Compound; Space group; Functional; Result
double perovskite La2NiRuO6; -; HSE06 hybrid DFT; "largest magnitude of the magnetisation integrated over one Ni-centred atomic sphere 1.69 μB; largest magnitude of the magnetisation integrated over one Ru-centred atomic sphere 1.16 μB"
Cs1 I6 Np1 V1; P312; HSE06 hybrid DFT; "largest magnitude of the magnetisation integrated over one Np-centred atomic sphere 3.85 μB; largest magnitude of the magnetisation integrated over one V-centred atomic sphere 2.70 μB"